DFT results

1. TiO(20-1)/SrMg(100) junction: r2SCAN+rVV10 work of separation W_sep 1.44 J m⁻², minimum atom–atom distance between film and substrate 2.09 Å, contact potential across the interface -0.61 eV